Simulation summary

| formula | symmetry | system | functional | remark | result |
|---|---|---|---|---|---|
| MnTaO4 | C2/m | at a temperature of 600 K | r2SCAN+U | - | lattice thermal conductivity κ_L 3.9 W/(m K); isotope-pure lattice thermal conductivity (LTC) 3.9 W/(m K); lattice thermal conductivity κ_L for 100 nm grains 3.0 W/(m K); phonon thermal diffusivity D_ph 1.3 mm²/s; C_V per unit volume 2.97 MJ/(m³ K); heat-capacity-weighted anharmonic linewidth (% of frequency) 5.8 |
| Bi2FeCrO6 | R3 | at 300 K | r2SCAN+U | - | lattice thermal conductivity κ_L in the a direction 3.6 W/(m K); κ_L along b 3.6 W/(m K); κ_lat (c axis) 3.5 W/(m K) |
| potassium silver carbonate (KAgCO3) | Ibca | at a temperature of 300 K | r²SCAN | - | lattice thermal conductivity κ_L 1.5 W/(m K); isotope-pure lattice thermal conductivity (LTC) 1.5 W/(m K); lattice thermal conductivity κ_L for 100 nm grains 1.2 W/(m K); phonon thermal diffusivity D_ph 0.74 mm²/s; C_V per unit volume 2.03 MJ/(m³ K) |
| HfGa2-type TiAl2 | - | at a temperature of 600 K | r²SCAN | metallic, and in good metals electrons carry most of the heat; by r2SCAN, their part is 43 W/(m K) at 300 K; the lattice part leaves out scattering by electrons, so may be too high | lattice thermal conductivity κ_L 10 W/(m K); isotope-pure lattice thermal conductivity (LTC) 10 W/(m K); lattice thermal conductivity κ_L for 100 nm grains 8.4 W/(m K); phonon thermal diffusivity D_ph 4.0 mm²/s; C_V per unit volume 2.54 MJ/(m³ K); heat-capacity-weighted anharmonic linewidth (% of frequency) 0.82 |
| AgGeSbO5 | C2/c | at a temperature of 300 K | r²SCAN | - | lattice thermal conductivity κ_L 2.9 W/(m K); isotope-pure lattice thermal conductivity (LTC) 2.9 W/(m K); lattice thermal conductivity κ_L for 100 nm grains 2.4 W/(m K); phonon thermal diffusivity D_ph 1.2 mm²/s; C_V per unit volume 2.46 MJ/(m³ K); heat-capacity-weighted anharmonic linewidth (% of frequency) 3.3 |
| BiMnO(PO4) | P-1 | at a temperature of 300 K | r2SCAN+U | - | lattice thermal conductivity κ_L 2.9 W/(m K); isotope-pure lattice thermal conductivity (LTC) 2.9 W/(m K); lattice thermal conductivity κ_L for 100 nm grains 2.0 W/(m K); phonon thermal diffusivity D_ph 1.3 mm²/s; C_V per unit volume 2.27 MJ/(m³ K); heat-capacity-weighted anharmonic linewidth (% of frequency) 2.7 |
| Sr3Si2P4 | C2/c | at a temperature of 600 K | r2SCAN+rVV10 | - | lattice thermal conductivity κ_L in the a direction 1.8 W/(m K); κ_L along b 1.7 W/(m K); κ_lat (c axis) 1.8 W/(m K) |
| LaGa3(BO3)4 | R32 | at a temperature of 300 K | r²SCAN | - | lattice thermal conductivity κ_L 5.4 W/(m K); isotope-pure lattice thermal conductivity (LTC) 5.5 W/(m K); lattice thermal conductivity κ_L for 100 nm grains 4.3 W/(m K); phonon thermal diffusivity D_ph 2.1 mm²/s; C_V per unit volume 2.63 MJ/(m³ K); heat-capacity-weighted anharmonic linewidth (% of frequency) 1.8 |
| orthorhombic gadolinium chromite | - | at a temperature of 600 K | r2SCAN+U | - | lattice thermal conductivity κ_L in the a direction 4.4 W/(m K); κ_L along b 4.5 W/(m K); κ_lat (c axis) 4.7 W/(m K) |
| RhRuF6 | R-3 | at 300 K | r²SCAN | - | lattice thermal conductivity κ_L in the a direction 18 W/(m K); κ_L along b 18 W/(m K); κ_lat (c axis) 27 W/(m K) |
| holmium oxychloride (HoOCl) | P4/nmm | at a temperature of 600 K | r²SCAN | - | lattice thermal conductivity κ_L in the a direction 3.5 W/(m K); κ_L along b 3.5 W/(m K); κ_lat (c axis) 0.74 W/(m K) |
| MgMnF5 | P-1 | at a temperature of 300 K | r2SCAN+U | - | lattice thermal conductivity κ_L in the a direction 3.8 W/(m K); κ_L along b 3.9 W/(m K); κ_lat (c axis) 2.9 W/(m K) |